Computed values

compound  symmetry  method  unscreened plasma frequency [eV]  Fermi velocity vF (rms) [×10⁶ m/s]  logarithmic moment ωln of the Eliashberg function [meV]  coupling-weighted RMS phonon energy [meV]  λ⟨ω²⟩ [meV²]  phonon energy ħω where cumulative λ(ω) reaches λ/2 [meV]
B19 MoIr  Pmma  PBEsol+SOC  6.4  0.58  21  22  230  23